DFT results

Crystal; Symmetry; Method; Result
SrCaAu4In2; R-3m, #166; r²SCAN; "Sr 4d projected DOS at the Fermi level (states/eV per Sr atom) 0.38; Ca 3d projected DOS at the Fermi level (states/eV per Ca atom) 0.28; Au 5d projected DOS at the Fermi level (states/eV per Au atom) 0.069; In 5s projected DOS at the Fermi level (states/eV per In atom) 0.080; In 5p projected DOS at the Fermi level (states/eV per In atom) 0.68"
NbNiCuAl; F-43m, #216; r²SCAN; "Nb 4d projected DOS at the Fermi level (states/eV per Nb atom) 1.09; Ni 3d projected DOS at the Fermi level (states/eV per Ni atom) 0.62; Cu 3d projected DOS at the Fermi level (states/eV per Cu atom) 0.075; Al 3p projected DOS at the Fermi level (states/eV per Al atom) 0.21"